DFT results

Within r2SCAN+rVV10, Ac2SbAs in P63/mmc is found to have a unit-cell volume (8 atoms) of 290.4 Å³. BaBiOsO6 in P312 was studied in r²SCAN, where its unit-cell volume equals 151.3 Å³ and its number of atoms in the cell equals 9. MgO was studied in PBEsol, where its unit-cell volume equals 74.87 Å³ and its number of atoms in the cell equals 8. Ti2VAuC in P4/mmm was studied in r²SCAN, where its unit-cell volume (Z = 1) equals 69.85 Å³.